Within r²SCAN, magnesium rhodium silicide (MgRh2Si) (space group Fm-3m, no. 225) is found to have a unit-cell volume (16 atoms) of 210.7 Å³. Sr3La(BO3)3 (space group R-3, no. 148) was studied in HSE06, where its unit-cell volume (hexagonal axes, Z = 6) equals 1342 Å³ and its volume per atom equals 13.98 Å³. Within rev-vdW-DF2, ScGe2InTe5 (space group P3m1, no. 156) is found to have a unit-cell volume of 261.1 Å³ and a number of formula units Z of 1. the Ni-Ag-Pb-Bi compound Ni3AgPb2Bi (space group Cm, no. 8) was studied in MACE-MPA-0 (machine-learned potential), where its unit-cell volume (Z = 2) equals 273.8 Å³.